Calculated properties

| Formula | Theory | Remark | n-type Schottky barrier [eV] | p-type Schottky barrier [eV] |
|---|---|---|---|---|
| KZnF3 (100) covered by TiN (100) | r2SCAN+rVV10 with HSE06 band edges | this method failed a lab check: a barrier's change between two metals on one substrate | 0.564 | 5.81 |
| HfTe2/1L GeS junction | r2SCAN+rVV10 with HSE06 band edges | this method failed a lab check: a barrier's change between two contacts, against spectra | 1.68 | 0.716 |
| InGaAs2 (001) contacted by Lu | r2SCAN with HSE06 band edges | this method failed a lab check: a barrier's change between two contacts on one III–V crystal; this method failed a lab check: a barrier's change between two nitrides or other such compounds on Si or Ge | -0.473 | 0.992 |
| MgF2 (101) covered by Fe (110), coincidence cell 2 | r2SCAN+rVV10 with HSE06 band edges | this method failed a lab check: a barrier's change between two metals on one substrate | 3.14 | 6.49 |
| CaPtF6 (01-12) covered by Ta5N6 (0001) | r2SCAN+rVV10 with HSE06 band edges | this method failed a lab check: a barrier's change between two metals on one substrate | 1.00 | 3.64 |
| P6/mmm ThNi2(10-10) on Immm Li2PdO2(001) | r2SCAN+rVV10 with HSE06 band edges | this method failed a lab check: a barrier's change between two metals on one substrate | 1.18 | 2.07 |
| Sc2Pt on H-terminated diamond(001) | r2SCAN with HSE06 band edges | this method failed its lab check | 3.95 | 1.35 |
| MgTe (10-10) covered by WSi2 (110) | r2SCAN+rVV10 with HSE06 band edges | this method failed a lab check: a barrier's change between two metals on one substrate | 1.40 | 1.72 |
| ZnIn2Te4 (100) covered by TaB2 (10-12) | r2SCAN+rVV10 with HSE06 band edges | this method failed a lab check: a barrier's change between two metals on one substrate | 1.13 | 0.313 |
| InAlP2 (001) contacted by Ni3B | r2SCAN with HSE06 band edges | this method failed its lab check | 1.11 | 1.12 |
| GaP (110) contacted by TaV2 | r2SCAN with HSE06 band edges | this method failed its lab check | 1.09 | 1.15 |
| monolayer antimonene on TiSe2 | r2SCAN+rVV10 with HSE06 band edges | this method failed a lab check: a barrier's change between two contacts, against spectra | 1.59 | -0.120 |
| LaSF (001) covered by ZrSi2 (010) | r2SCAN+rVV10 with HSE06 band edges | this method failed a lab check: a barrier's change between two metals on one substrate | -0.19 | 2.55 |
| Ca2SiO4 (010) covered by ScAl3 (111), coincidence cell 2 | r2SCAN+rVV10 with HSE06 band edges | this method failed a lab check: a barrier's change between two metals on one substrate | 1.91 | 4.02 |
| AlAs (110) covered by Co2MnSn (110) | r2SCAN+rVV10 with HSE06 band edges | this method failed a lab check: a barrier's change between two metals on one substrate | 0.440 | 1.54 |
| rhombohedral Al2O3 (0001) covered by Fe (111) | r2SCAN+rVV10 with HSE06 band edges | this method failed a lab check: a barrier's change between two metals on one substrate | 3.45 | 4.74 |